At the r²SCAN level, tetragonal HfCuSiAs [P4/nmm] shows a phonon cutoff energy of 43 meV.
At the PBEsol on HSE06 bands + spin-orbit coupling level, p-type carriers in chalcopyrite copper aluminum diselenide shows a phonon cutoff energy of 48 meV.